{"compound": "AgAl", "space_group": "Pm-3m", "method": "LDA", "volume of the conventional unit cell (2 atoms) [Å³]": 31.57}
{"compound": "C15 LaPt2", "space_group": "Fd-3m", "method": "PET-OMat (a learned potential that was trained on PBE), at its own relaxed structure and not DFT's", "volume of the conventional unit cell (24 atoms) [Å³]": 485.5}
{"compound": "Ga4NSb3", "space_group": "P-43m", "method": "PET-MAD-S 1.6 (machine-learned potential)", "volume of the conventional unit cell (8 atoms) [Å³]": 188.1}
{"compound": "MgIn2GeO6", "space_group": "R3", "method": "PBEsol", "volume of the conventional unit cell (hexagonal axes) [Å³]": 331.6, "number of atoms in the cell": 30, "volume per atom [Å³]": 11.05}
{"compound": "cubic MgTi2O4", "method": "PBEsol", "volume of the conventional unit cell (Z = 8) [Å³]": 599.2}
{"compound": "Zr2BN", "space_group": "Cmcm", "method": "r2SCAN", "volume of the conventional unit cell [Å³]": 206.2, "number of formula units Z": 4}
{"compound": "Nb4SiCN2", "space_group": "C2/m", "method": "PBE", "volume of the conventional unit cell [Å³]": 218.2, "number of formula units Z": 2}
{"compound": "AuIn2", "space_group": "I4/mcm", "method": "HSE06", "volume of the conventional unit cell (Z = 4) [Å³]": 267.2}
{"compound": "cementite (iron carbide)", "method": "revPBE+D3", "volume of the conventional unit cell (Z = 4) [Å³]": 146.6}
{"compound": "lead sulfide", "space_group": "Pnma", "method": "r²SCAN+rVV10", "volume of the conventional unit cell [Å³]": 209.6, "number of formula units Z": 4, "volume per atom [Å³]": 26.20}
{"compound": "wurtzite AlSb", "space_group": "P63mc", "method": "PBEsol", "volume of the conventional unit cell [Å³]": 117.3, "number of formula units Z": 2}
{"compound": "lead telluride", "space_group": "P6_3/mmc", "method": "WC", "volume of the conventional unit cell [Å³]": 165.1, "number of formula units Z": 2}
{"compound": "CsRbF4", "space_group": "Cmmm", "method": "r²SCAN+SOC", "volume of the conventional unit cell [Å³]": 238.3, "number of formula units Z": 2}
{"compound": "In2SnSe3", "space_group": "P-3m1", "method": "r2SCAN", "volume of the conventional unit cell (6 atoms) [Å³]": 155.3}
{"compound": "AlIn3N4", "space_group": "P-43m", "method": "PET-OMAD-S (machine-learned potential)", "volume of the conventional unit cell [Å³]": 112.7, "number of atoms in the cell": 8}
{"compound": "Mn3Al5", "space_group": "I4/mmm", "method": "r2SCAN", "volume of the conventional unit cell (16 atoms) [Å³]": 227.0}